First-principles data

| Compound | Space group | Theory | Cell volume V (Z = 2) [Å³] | Volume per atom [Å³] |
|---|---|---|---|---|
| intermetallic TiCoCu | I4mm | MACE-MPA-0 (machine-learned potential) | 77.74 | 12.96 |